Simulation summary

When 2H-MoSSe [P6₃mc] is calculated with rev-vdW-DF2, the unit cell volume (6 atoms) is 114.5 Å³ and the volume per atom is 19.08 Å³. We ran DFT (PBEsol) on wurtzite zinc monoxide and found that its unit cell volume (Z = 2) is 47.43 Å³ and its volume per atom is 11.86 Å³. We ran r2SCAN meta-GGA on MoN₃TiV [Imm2] and found that its unit cell volume (12 atoms) is 113.6 Å³. We ran r2SCAN meta-GGA on MnMoVW [F-43m] and found that its unit cell volume is 229.8 Å³ and its number of atoms in the cell is 16.